Within r2SCAN, rhombohedral IrNiSr2O6 in #148 is found to have an E_form of -1.93 eV/atom.
Within r2SCAN, of the electrons alone, at long wavelengths, tetragonal PbCaBa2F8 in #123 is found to have a RI of 1.576 and a n_max − n_min of 0.005.
hcp Ag (uniaxially strained by +3% along [1-100]) was studied in r2SCAN, where its frequency of the lowest Γ-point optical mode (negative values denote imaginary frequencies) equals 65.59 cm⁻¹, its e-ph coupling constant equals 0.160 and its electronic MFP λe (T = 300 K) equals 42.24 nm. When unstrained Ag (Fm-3m) is measured, the electron–phonon coupling constant is 0.13 (recommended thermodynamic lambda).
Within a calculation of masses (PBEsol's bands fitted to HSE06's, with spin-orbit coupling), orthorhombic CsIO3 in #31 (carriers: both) is found to have a Nv*K* for holes (HSE06) of 1, an assured Nv*K* for holes (HSE06) of 1 and a HSE06 minimum direct VB1–VB2 splitting near the VBM of 0.86 eV.
trigonal Al2Mg2Si2O9 in #165 was studied in DD-r2SCANH, where its minimum direct energy gap less the fundamental gap with the dielectric-dependent hybrid DD-r²SCANH equals 0.08 eV.
Within r2SCAN+rVV10, MnRh2Se4 in Fd-3m is found to have a ρ of 6.68 g/cc, a decomposition energy (negative if stable) of 14 meV/atom and a cohesion energy of 4.33 eV/atom.
tetragonal GaCuLi2P2 in #122 was studied in HSE06, where its calculated electronic band gap equals 1.51 eV.
Within r2SCAN, monoclinic SnCdK2S4 in #7 is found to have a max. k_t² of 9.6 %, a maximum longitudinal piezoelectric strain coefficient of 19.8 pC/N, a highest longitudinal piezoelectric stress constant of 0.50 C/m², a largest thin-film transverse piezoelectric coefficient e31,f of 0.43 C/m², a maximum longitudinal piezoelectric voltage coefficient of 229.0 mV m/N and a maximum energy harvesting figure of merit e31,f²/ε of 2.2 GPa.
tetragonal Al2GaScN4 in #111 (+2.4% biaxial strain parallel to (001)) was studied in PBEsol (remark: without LO-TO splitting), where its maximum zone-center phonon frequency (no LO-TO splitting) equals 687 cm⁻¹.
Within r2SCAN, tetragonal SnFe4V3 in #139 is found to have a highest magnetic moment on any atom of 2.42 Bohr magnetons, a net magnetization of 0.50 T and an unsigned degree of spin polarisation at EF of 29 %.
Within r2SCAN, K3NaO2 in P42/mcm is found to have a ρ of 2.26 g/cc and a cohesion energy of 2.71 eV/atom.
Within HSE06, monoclinic FeAgCl3 in #9 is found to have a calculated smallest direct gap of 3.49 eV.
Within r2SCAN, tetragonal Mn5WB4 in #92 is found to have a total magnetic moment per atom of 1.04 μ_B/atom.
Within PET-OMAD, rhombohedral Hf3BN in #166 is found to have a (∂P/∂T)_V at 300 K (MLIP) of 3.08 MPa/K.
Within r2SCAN+D4, trigonal Hg3GeS2F6 in #164 is found to have a ρ of 6.47 g/cc.
Within DD-r2SCANH with spin-orbit coupling, double perovskite TaAlSr2O6 is found to have a calculated electronic band gap of 6.23 eV.